Calculated properties

Formula, Space group, Functional, Hull distance [meV per atom], Atomisation energy per atom [eV atom⁻¹], Total density of states (TDOS) at EF [per eV per atom], Bare electronic specific heat coefficient γ [mJ/(mol K²)], Volumetric mass density [g/cm3]
monoclinic Nb5Mo5Si6, "Cm, monoclinic", r2SCAN meta-GGA, 60, 6.04, 0.57, 21.8, 7.67